{"formula": "NiAs-type scandium monotelluride", "xc": "r2SCAN+rVV10", "volume of the conventional unit cell (4 atoms) [Å³]": 101.2}
{"formula": "Pb2MgZnSe4", "sg": "Pmmm", "xc": "r2SCAN", "cell volume V (8 atoms) [Å³]": 201.1, "volume per atom [Å³]": 25.13}
{"formula": "CdCl2-type cobaltous chloride", "xc": "rev-vdW-DF2", "conventional cell volume (hexagonal axes) [Å³]": 179.9, "number of atoms in the cell": 9}
{"formula": "Sc2Ni2Zn", "sg": "C2/c, no. 15", "xc": "r2SCAN", "unit-cell volume [Å³]": 314.0, "number of atoms in the cell": 20}
{"formula": "Sr2ZrCl8", "sg": "P2_1/c, no. 14", "xc": "r2SCAN+rVV10", "unit-cell volume [Å³]": 616.4, "number of formula units Z": 2}
{"formula": "rutile-type cobaltous fluoride", "xc": "HSEsol", "unit cell volume (6 atoms) [Å³]": 68.10}
{"formula": "CoSn", "sg": "P4/nmm", "xc": "r2SCAN", "unit cell volume (4 atoms) [Å³]": 74.76, "volume per atom [Å³]": 18.69}
{"formula": "AlGa3S4Cl4", "sg": "Cm, no. 8", "xc": "LDA", "unit cell volume [Å³]": 530.0, "number of formula units Z": 2}
{"formula": "Heusler Rh2MnSn", "sg": "Fm-3m, no. 225", "xc": "HSE06+D3", "unit-cell volume (Z = 4) [Å³]": 235.7}
{"formula": "LaAgS", "sg": "P4/nmm, no. 129", "xc": "r2SCAN+D3(BJ)", "unit cell volume (6 atoms) [Å³]": 159.7, "volume per atom [Å³]": 26.61}
{"formula": "TiFeB6", "sg": "Pmn21", "xc": "r2SCAN", "unit cell volume [Å³]": 246.1, "number of atoms in the cell": 32}
{"formula": "GeSiN2O", "sg": "Cm", "xc": "SevenNet-l3i5 (machine-learned potential)", "volume of the unit cell [Å³]": 260.5, "number of atoms in the cell": 20}
{"formula": "AlNbO4", "sg": "Cmmm", "xc": "MACE-MPA-0 (machine-learned potential)", "volume of the conventional unit cell (Z = 2) [Å³]": 128.3}
{"formula": "Hg4CdS3Se2", "sg": "I4mm", "xc": "PBEsol", "unit cell volume [Å³]": 424.2, "number of formula units Z": 2}
{"formula": "LiInP", "sg": "P-3m1", "xc": "PBEsol+D3(BJ)", "cell volume V [Å³]": 119.1, "number of formula units Z": 2, "volume per atom [Å³]": 19.85}
{"formula": "rock salt nickel monocarbide", "xc": "MACE-MPA-0 (machine-learned potential)", "volume of the unit cell [Å³]": 67.00, "number of formula units Z": 4}